We ran DFT (r2SCAN) on SnMg2GeN4 [Pmn2_1] and found that its energy above the hull (EAH) is 19 meV/atom, its atomization energy per atom is 4.31 eV per atom, its mass density is 4.82 g/cm3 and its formation energy E_f calculated with spin–orbit coupling (SOC) is -0.597 eV per atom.
When Rb2LiLaCl6 [Fm-3m] is calculated with r²SCAN+rVV10, the energy above the hull (EAH) is 63 meV/atom, the atomization energy per atom is 4.00 eV per atom and the mass density is 3.03 g/cm3.